[r2SCAN] orthorhombic RbBiZnTe₃ (rubidium bismuth zinc telluride) [Cmcm]: mean screening shift of the Te 3d5/2 core level = 0.78 eV